Simulation summary

Task: estimate the PBEsol result for Y2CuGa (Fm-3m).
Answer: lowest optical phonon at the zone centre (negative if imaginary) 71.56 cm⁻¹ and electrons' mean free path at 300 K 3.306 nm

Task: estimate the PBEsol result for Sn₃As₄ (tin arsenide) (I4̄3d, #220).
Answer: lowest optical phonon at the zone centre (negative if imaginary) 22.29 cm⁻¹

Task: estimate the LDA result for K₂CaTa₂O₇ (potassium calcium tantalum oxide) (I4/mmm, #139).
Answer: lowest optical phonon at the zone centre (negative if imaginary) -102.8 cm⁻¹

Q: What does r²SCAN give for Be₅CdS₄Te₂ (P3m1, #156)?
A: The lowest optical phonon at the zone centre (negative if imaginary) is 39.35 cm⁻¹.